Computed values

## trigonal YRuSiO₆ [P-31c], double counting: following, bands: pbesol, kelvin: 600
PBEsol+DMFT at 600 K, paramagnetic results
paramagnetic DFT+DMFT gap: 1.3 eV
largest persistent on-site moment along one axis in the paramagnetic DMFT solution: 2.47 Bohr magnetons
maximum DMFT instantaneous local moment √⟨m_z²⟩: 2.76 Bohr magnetons